Simulation summary

B$_6$P$_3$BiSb$_2$ (P3m1) | GGA-PBEsol | lowest optical phonon at the zone centre (negative if imaginary) 58.45 cm⁻¹
Kr (Pm$\bar{3}$n), at p = 1.5 GPa | r2SCAN+D3(BJ) | lowest optical phonon at the zone centre (negative if imaginary) 25.77 cm⁻¹
LiInSeS (I2$_1$2$_1$2$_1$) | GGA-PBEsol | lowest optical phonon at the zone centre (negative if imaginary) 70.42 cm⁻¹
SrMg$_2$In$_2$ (I4/mmm) | GGA-PBEsol | lowest optical phonon at the zone centre (negative if imaginary) 59.22 cm⁻¹
Ta$_4$Nb$_4$NiPd$_3$ (I4mm), at p = 1.5 GPa | PET-OMAD-S (machine-learned potential) | lowest optical phonon at the zone centre (negative if imaginary) 49.18 cm⁻¹
tetragonal AsBrZn2 (P-4m2) | PET-OMAD-S (machine-learned potential) | lowest optical phonon at the zone centre (negative if imaginary) 47.48 cm⁻¹
TiCrNiAl (F$\bar{4}$3m) | GGA-PBEsol | lowest optical phonon at the zone centre (negative if imaginary) 215.9 cm⁻¹
TaV2N3 (P4/mmm), on the lattice of TaNb2N3 | HSE (remark: doubtful) | lowest optical phonon at the zone centre (negative if imaginary) 99.16 cm⁻¹